Computed values

Y2AuGa (P4/mmm) by r2SCAN meta-GGA → 400–700 nm absorption cross section per volume of a sphere in water in the small-particle limit 19 μm²/μm³, 700–1350 nm absorption cross section per volume of a sphere in water in the small-particle limit 5.0 μm²/μm³
C₁₀H₁₀LiNO₃ (C2) by r2SCAN+rVV10 and r2SCAN → 11 component of the elastic stiffness tensor in Voigt notation 28.6 GPa, 12 component of the elastic stiffness tensor in Voigt notation 15.6 GPa, 13 component of the elastic stiffness tensor in Voigt notation 11.6 GPa, 22 component of the elastic stiffness tensor in Voigt notation 25.5 GPa, 23 component of the elastic stiffness tensor in Voigt notation 7.6 GPa, 33 component of the elastic stiffness tensor in Voigt notation 21.7 GPa
Gd1 P5 (P2₁/m) by r2SCAN meta-GGA → average Bader charge of Gd 1.79 e, average Bader charge of P -0.36 e
Cr4 Cu1 Fe1 Se8 (F4̄3m) by r2SCAN meta-GGA → avg. spin mag. moment per Fe (own + induced) 4.35 μ_B, avg. spin mag. moment per Cr (own + induced) 2.85 μ_B
Bi1 F6 Hg1 Li1 (P3) by DFT (PBEsol) → ρ 8.007 g/cm³, nearest-neighbor distance averaged over all atoms 2.178 Å, a-axis lattice constant 5.807 Å, lattice parameter c 3.767 Å, mean bond length between the Li site and its 6 nearest neighbours 2.146 Å
KSrAsO₄·8H₂O (I4₁md), conduction-band electrons by r2SCAN with spin–orbit coupling → Seebeck coefficient at 900 K and a carrier concentration of 1e+18 cm⁻³ -560 μV/K, Seebeck coefficient at 900 K and a carrier concentration of 1e+19 cm⁻³ -363 μV/K, Seebeck coefficient at 900 K and a carrier concentration of 1e+20 cm⁻³ -177 μV/K
InGaAl2Sb4 (P222) by HSE06 hybrid DFT → mean density of states in a window of roughly ±0.2 eV centred on E_F 0.303 states/eV per atom
Ni12 Sb1 Sn3 (P4/mmm) by r2SCAN meta-GGA → per-atom electron population of the occupied Sb(5s) states 1.6, E_F-referenced center of mass of the occupied Sb 5s partial DOS -11.03 eV, per-atom electron population of the occupied Sb(5p) states 3.5, E_F-referenced center of mass of the occupied Sb 5p partial DOS -5.51 eV